[PET-OMat-S+D3(BJ) (machine-learned potential)] wurtzite MgSe (P6_3mc), (0001) biaxial strain, ε = +1%: volume = 26.1 Å³ per atom